DFT results

We ran vdW-DF3-opt1 on BaZnGa (P-6m2, no. 187) and found that its lowest ω_opt(Γ) (< 0 if imaginary) is 78.76 cm⁻¹.

When Ca2PtAu (Amm2, no. 38) is calculated with PBEsol, the lowest ω_opt(Γ) (< 0 if imaginary) is 66.84 cm⁻¹.

When Mg3Ir2Cu (Cmmm, no. 65) is calculated with PET-OMat-S (machine-learned potential), the lowest ω_opt(Γ) (< 0 if imaginary) is 61.41 cm⁻¹.

When Zr2MoCu (P4/mmm) (on the lattice of Zr2MoAu) is calculated with PBEsol, the lowest ω_opt(Γ) (< 0 if imaginary) is 93.04 cm⁻¹.

We ran HSE06 on WGe (P4/nmm) and found that its lowest ω_opt(Γ) (< 0 if imaginary) is 148.0 cm⁻¹.

We ran r2SCAN on HfMoCu (P4/nmm, no. 129) and found that its lowest ω_opt(Γ) (< 0 if imaginary) is 73.87 cm⁻¹.

When C11H20N2S3 (P1, no. 1) is calculated with SevenNet-0+D3(BJ) (machine-learned potential), the lowest ω_opt(Γ) (< 0 if imaginary) is 52.12 cm⁻¹.

We ran EAM (force field) on CoAuCu (P3m1) and found that its lowest ω_opt(Γ) (< 0 if imaginary) is 69.65 cm⁻¹.

When WC-type ZrS (P-6m2) (-1% biaxial strain in the (10-10) plane) is calculated with PET-OMAD-S (machine-learned potential), the lowest ω_opt(Γ) (< 0 if imaginary) is 331.7 cm⁻¹.

We ran PET-OMat-S (machine-learned potential) on Hf4TiTa (Amm2) and found that its lowest ω_opt(Γ) (< 0 if imaginary) is -55.45 cm⁻¹.

When MnCo2Pd (P4mm) (at 9 GPa) is calculated with r2SCAN, the lowest ω_opt(Γ) (< 0 if imaginary) is 128.4 cm⁻¹.

When Ca2Rh3Sb (R-3m, no. 166) is calculated with PBEsol, the lowest ω_opt(Γ) (< 0 if imaginary) is 87.97 cm⁻¹, the phonon-limited basal-plane resistivity at 300 K is 46.26 uOhm cm, the phonon-limited electrical resistivity ρc at 300 K is 24.39 uOhm cm, the electron-phonon interaction constant lambda is 0.356 and the mean free path of electrons at 300 K is 5.869 nm.

When Y3GaO6 (Cmc2_1, no. 36) (under 8 GPa) is calculated with SevenNet-l3i5 (machine-learned potential), the lowest ω_opt(Γ) (< 0 if imaginary) is 90.57 cm⁻¹.

When Zn2Al7 (P-31m, no. 162) is calculated with PET-OMat-S (machine-learned potential), the lowest ω_opt(Γ) (< 0 if imaginary) is 88.08 cm⁻¹.

We ran r2SCAN on Rb2Ag2HfS4 (C222, no. 21) and found that its lowest ω_opt(Γ) (< 0 if imaginary) is 25.18 cm⁻¹.

When ZnIn2GeN4 (I-42m) is calculated with r2SCAN, the lowest ω_opt(Γ) (< 0 if imaginary) is 140.7 cm⁻¹.